crystal, space group, method, total moment μ_tot [μB per formula unit]
La3In5TaO14, "P321, no. 150", r²SCAN, 0.00